Calculated properties

* Hf4Ru3Rh (space group I4/mmm): r2SCAN meta-GGA Hf-site Vzz -1.16 ×10²¹ V/m², Hf-site field-gradient asymmetry parameter 0.38, unsigned quadrupole coupling constant (QCC) of Hf 94.4 MHz, position of the highest-frequency peak in the hafnium NQR spectrum 19.9 MHz, Rh-site Vzz 0.13 ×10²¹ V/m², Rh-site field-gradient asymmetry parameter 0.00
* YCr2AlO6 (space group R3): HSE06 hybrid DFT polycrystalline shear modulus in the Voigt-Reuss-Hill approximation 103.5 GPa, Hill-averaged Young's modulus 266.4 GPa, second-order elastic constant C11 365.6 GPa, second-order elastic constant C12 171.2 GPa, second-order elastic constant C13 132.4 GPa, second-order elastic constant C33 296.6 GPa
* BiVO3 (space group P21/c): r2SCAN+U net magnetic moment μ 0.00 μB per atom
* BiRuSe (space group P2_1/c), (001) facet: r2SCAN meta-GGA specific surface energy 1.00 J/m2
* C17H17ClIN3O (space group Cc): r2SCAN+rVV10 O-site Vzz 17.8 ×10²¹ V/m², O-site field-gradient asymmetry parameter 0.78, unsigned quadrupole coupling constant (QCC) of O 11.0 MHz, position of the highest-frequency peak in the oxygen NQR spectrum 3.02 MHz, I-site Vzz 2.13 ×10²¹ V/m², I-site field-gradient asymmetry parameter 0.56
* AgCoS2 (space group R-3m): r2SCAN meta-GGA average phonon frequency of the Ag atoms 84 cm⁻¹, average phonon frequency of the Co atoms 268 cm⁻¹, average phonon frequency of the S atoms 313 cm⁻¹
* SrCuScS3 (space group Cmcm), Sr vacancy, in the growth that favours it most: r2SCAN with HSE06 band edges (remark: further charges may be stable) formation energy (EF = Eg/2) 0.04 eV
* Rb2AgHoF6 (space group I4/m): r2SCAN+SOC largest single-site spin moment (m_max) 3.810 μB, largest orbital moment magnitude on any atom 0.954 μB
* Ag(111) coating on Co-ended CoSi(111): r2SCAN+rVV10 ideal work of separation 2.16 J/m2, work of adhesion (capped at twice the metal surface energy) 2.16 J/m2, wetting angle 42 deg, equilibrium interface separation deq 1.76 Å
* Ac2CuAlO6 (space group P4/mmm): r2SCAN meta-GGA Cu-site Vzz 1.98 ×10²¹ V/m², Cu-site field-gradient asymmetry parameter 0.00, unsigned quadrupole coupling constant (QCC) of Cu 10.5 MHz, position of the highest-frequency peak in the copper NQR spectrum 5.25 MHz, Al-site Vzz -0.26 ×10²¹ V/m², Al-site field-gradient asymmetry parameter 0.00
* amorphous Al2O3–GeO2–B2O3 (68.1 mol% Al2O3, 23 mol% GeO2, 8.8 mol% B2O3): r2SCAN+rVV10 (remark: a learned potential made the glass) volumetric mass density 3.410 g/cm3, E 145.084 GPa, avg. CN of cations 4.556, bond length (mean) 1.785 Å, energy of formation ΔEf -2.938 eV atom⁻¹
* Na2Mn2O3 (space group P4_32_12): r2SCAN+U Pugh's ratio B/G 2.78, P-wave velocity VP 5.48 km s⁻¹, transverse elastic wave velocity vt 2.70 km s⁻¹, average sound velocity 3.03 km s⁻¹, TD 380 K, minimum lattice contribution to the thermal conductivity 1.1 W/m·K
* PbFe(SeO4)2 (space group C2/m): r2SCAN+U mean Bader charge on lead atoms 1.58 e, mean Bader charge on iron atoms 1.58 e, mean Bader charge on selenium atoms 2.97 e, mean Bader charge on oxygen atoms -1.14 e
* La2Pd4AuGe3 (space group P-4m2): r2SCAN meta-GGA hyperbolic window width 0.00 eV, mean imaginary dielectric constant ε₂ due to interband transitions at wavelengths of 800 to 2500 nm 35
* LiScCoSb (space group F-43m): r2SCAN meta-GGA DOS effective mass md* of the conduction band 3.4 m_e, effective density of states for electrons at T = 300 K 1.6e+20 per cm³, CB1–CB2 separation 1.05 eV, effective mass (holes) 0.68 m_e, density-of-states mass md* for holes 4.1 m_e, 300 K effective density of valence-band states NV 2.1e+20 per cm³
* Ca2FeO4 (space group I4/mmm): r2SCAN+U unscreened free-electron (Drude) plasma energy 2.57 eV, minimum principal-axis bare plasma energy ħω_p,min 0.83 eV, ħω of the lowest plasmon 1.56 eV, photon-energy span of the clear window above the plasmon 0.00 eV, αs (opaque sample) 71 %, visible light transmittance of a 10 nm film 81 %